Crystal	Symmetry	Method	Result
Ag2S4SnSr	I222, no. 23	HSE06	conventional cell volume 389.3 Å³; number of formula units Z 2; volume per atom 24.33 Å³
Ba2O6OsSc	Fm-3m, no. 225	r²SCAN	conventional cell volume (Z = 4) 542.8 Å³
Bi6C6CsGa3Hf12	P-62m, no. 189	r²SCAN+rVV10	conventional cell volume (Z = 1) 605.4 Å³; volume per atom 21.62 Å³
CuH6Zr	R-3m, no. 166	GGA-PBE	conventional cell volume (hexagonal axes, 24 atoms) 159.5 Å³